R-3m Bi(0001) on Pnma SnS(100) was studied in r2SCAN+rVV10 (remark: this method failed a lab check: work of separation), where its interfacial work of separation equals 0.38 J m-2.